Simulation summary

[r2SCAN] AgNiTe [P4/nmm]: real dielectric function ε_1(633 nm) = 8.6, imaginary dielectric function ε_2(633 nm) = 7.3
[r2SCAN+rVV10] AsGa3Se2Te [Cm]: stiffness matrix element C46 = 5.4 GPa
[r2SCAN] AlHfZn [P63/mmc]: lightness in the CIE L*a*b* color space = 74, redness (a*) = 1, b* value = 4, metric chroma C*_ab = 4
[HSE06] perovskite dysprosium orthogallate (remark: 4f levels left out): computed direct band gap = 5.80 eV
[r2SCAN] InN2Sc3 [P63/mmc]: Sc 3d partial density of states at the Fermi level per eV per Sc atom = 0.54, In 5s partial density of states at the Fermi level per eV per In atom = 0.046, In 5p partial density of states at the Fermi level per eV per In atom = 0.27, N 2p partial density of states at the Fermi level per eV per N atom = 0.025
[r2SCAN] Ti2TaSn [Ama2] (remark: doubtful): λ_ep = 1.415, mean free path of electrons at 300 K = 0.787 nm
[r2SCAN] ScCu4Zn2Al [R-3m]: mean atoms-in-molecules (AIM) charge on Sc = 1.54 e, mean atoms-in-molecules (AIM) charge on Cu = -0.73 e, mean atoms-in-molecules (AIM) charge on Zn = -0.05 e, mean atoms-in-molecules (AIM) charge on Al = 1.50 e
[r2SCAN+U+rVV10] NaTlFeBr5 [C2/c]: size of the spin moment per iron atom with spin-orbit interaction included = 3.89 μ_B